Computed values

With r²SCAN, from the Fermi surface, we obtain for Na5As3 (space group P4/mmm, no. 123) an average plasma frequency of 5.42 eV.
With r²SCAN, from the Fermi surface, we obtain for Co6Si2B (space group P-62m) an average plasma frequency of 2.17 eV.
With r²SCAN, from the Fermi surface, we obtain for LiNb2O4 (space group P-3m1, no. 164) an average plasma frequency of 2.71 eV.
Calculations on In2Ga3 (space group R-3m, no. 166) with r²SCAN, from the Fermi surface yield an average plasma frequency of 8.28 eV.
Calculations on Zr4TcZn3 (space group P4/mmm, no. 123) with r²SCAN, from the Fermi surface yield an average plasma frequency of 2.93 eV.
Calculations on Y3As2Te (space group P-3m1) with r²SCAN, from the Fermi surface yield an average plasma frequency of 3.40 eV.
Calculations on KPtPb4 (space group Immm, no. 71) with r²SCAN, from the Fermi surface yield an average plasma frequency of 2.53 eV.